Calculated properties

* AlGa6Mg2 [Amm2, no. 38]: r2SCAN plasma frequency 7.01 eV, root-mean-square Fermi velocity 9.98 ×10⁵ m/s, product of electrical resistivity ρ and carrier mean free path λ 10.7 ×10⁻¹⁶ Ω m², smallest principal plasma frequency 6.48 eV, largest principal value of ω_p 7.38 eV, electrical resistivity times electron mean free path (ρ·λ) for transport along the best axis 10.3 ×10⁻¹⁶ Ω m²
* SnBaS2 [P21/c, no. 14], temperature: 300 K: r2SCAN+rVV10 median phonon group velocity (heat-carrying modes, minimum-κ direction) 0.95 km s⁻¹, median τ of heat-carrying phonons along the direction of lowest κ 9.4 ps
* BaY2NiO5 [Immm], temperature: 300, mass of: Ba, mass: 34.0: Boltzmann equation in r2SCAN, with Ba's mass set to 34 (remark: without scattering by spins) directionally averaged κ_L at 300 K from the r2SCAN phonon BTE with one element's mass altered 4.03 W m⁻¹ K⁻¹, largest eigenvalue of κ_lat (r2SCAN, phonon BTE, T = 300 K, one element's mass altered) 4.79 W m⁻¹ K⁻¹, smallest principal component of the lattice thermal conductivity tensor at 300 K from the Boltzmann transport equation with r²SCAN and a modified mass for one element 3.48 W m⁻¹ K⁻¹, ratio of maximum to minimum directional lattice thermal conductivity at 300 K from the Boltzmann transport equation with r2SCAN and an altered atomic mass for one element 1.37, direction-averaged κ_L at 300 K without isotope scattering (r2SCAN phonon BTE, modified atomic mass for one element) 4.04 W m⁻¹ K⁻¹, κ_L along a at 300 K (BTE, r2SCAN, one element's mass modified) 4.79 W m⁻¹ K⁻¹
* EuI2 [Pnma]: r2SCAN+rVV10 and PBEsol+U highest longitudinal-optic (LO) polar mode frequency 128 cm^-1
* BaAg4In6 [P-6m2]: r2SCAN EFG tensor eigenvalue V_zz for Ba -2.87 ×10²¹ V/m², Ba-site field-gradient asymmetry parameter 0.00, absolute value of the nuclear quadrupole coupling constant of barium 16.4 MHz, Ba NQR frequency ν_NQR (highest line) 8.19 MHz
* SrPbPBr [Pmm2]: HSE06 computed E_gap 0.8 eV
* fluorite cadmium difluoride, r²SCAN-relaxed geometry: r2SCAN with independent particles and G0W0's gap, at 589 nm refractive index n 1.56, birefringence 0.000; vs expt.: refractive index = 1.56 (at 589 nm, 298 K)
* Cu2MgSiSeTe3 [Cm, no. 8]: mTASK computed E_gap 1.8 eV
* MgRb2HF3(100) surface [Immm, no. 71], 6.1 Å thin film: PBEsol surface electron affinity χ 0.9 eV
* Rh3FeV2 [Cmmm, no. 65]: r2SCAN shear modulus μ 112 GPa, E 287 GPa, lateral contraction ratio ν 0.28, D_calc 9.67 g/cc, bulk modulus under hydrostatic loading 218 GPa, Ranganathan–Ostoja-Starzewski anisotropy index 0.75
* Sn4AsSeS2 [P2/m], neutral S-on-As antisite, 32-atom cell, from the pure elements: r2SCAN formation energy E_f -1.0 eV
* L12 Co3Ti: r2SCAN interband imaginary permittivity ε″ at 0.5 eV 8.7, interband imaginary permittivity ε″ at 0.75 eV 29, interband imaginary permittivity ε″ at 1 eV 29, interband imaginary permittivity ε″ at 1.25 eV 26, interband imaginary permittivity ε″ at 1.5 eV 35, interband imaginary permittivity ε″ at 2 eV 45